compound, symmetry, case, theory, result
defect chalcopyrite ZnGa2Se4, I-4, Pr on Zn's site, r2SCAN with HSE06 band edges, zero phonon line (hole capture at charge -1) 2.25 eV; relaxation energy (hole capture at charge -1) 0.70 eV; mean phonon energy (hole capture at charge -1) 16 meV; lower bound on the Huang Rhys factor (hole capture at charge -1) 43.4; classical barrier to nonradiative capture (hole capture at charge -1) 0.85 eV; emission peak if radiative (hole capture at charge -1) 1.55 eV
film of cubic SiC2N4(111) on tetragonal BaTe3(101), -, -, r2SCAN+rVV10, shortest distance across 2.50 Å